Q: What does r2SCAN give for PbTeF6 in P21/c?
A: The phonon free energy at 50 K is 42 meV/atom, the phonon free energy at 100 K is 38 meV/atom, the phonon free energy at 200 K is 19 meV/atom, the phonon free energy at 298 K is -9 meV/atom, the phonon free energy at 600 K is -135 meV/atom and the phonon free energy at 1000 K is -359 meV/atom.

Q: What does r2SCAN give for As2Hf2STe in #44?
A: The Hf 5d projected DOS at the Fermi level (states/eV per Hf atom) is 0.11, the As 4s projected DOS at the Fermi level (states/eV per As atom) is 0.001, the As 4p projected DOS at the Fermi level (states/eV per As atom) is 0.074, the Te 5s projected DOS at the Fermi level (states/eV per Te atom) is 0.001, the Te 5p projected DOS at the Fermi level (states/eV per Te atom) is 0.067 and the S 3p projected DOS at the Fermi level (states/eV per S atom) is 0.043.

Q: What does r2SCAN give for Ga on Hf's site next to interstitial H in HfZrO4 in Pc (an ordered alloy)?
A: The (1+/0) level relative to the valence band maximum is -0.07 eV and the (0/2-) level relative to the valence band maximum is 3.47 eV.

Q: What does HSE06 give for hydrogen in an interstitial position in yttrium magnesium aluminum selenide YMgAlSe4 in #74 (remark: further charges may be stable)?
A: The (1+/1-) level relative to the valence band maximum is 1.31 eV and the (1+/1-) level's depth below the conduction band minimum is 0.09 eV.

Q: What does r2SCAN+rVV10 give for CdSSeZn in #160?
A: The rigidity modulus is 21 GPa and the Young's modulus of elasticity is 58 GPa.

Q: What does r2SCAN give for LaAmS3 in Pnma?
A: The net spin moment is 1.20 μ_B/atom.

Task: estimate the r2SCAN with spin–orbit coupling result for C3O9Rb2Sr2 in #199.
Answer: Eg (r2SCAN+SOC) 5.33 eV

Q: What does r2SCAN+rVV10 give for La0.36Ge0.09Te0.55Ox glass (remark: a learned potential made the glass)?
A: The ⟨Z*⟩ of Ge is 3.46 e, the ⟨Z*⟩ of La is 4.30 e, the ⟨Z*⟩ of O is -2.12 e and the ⟨Z*⟩ of Te is 3.65 e.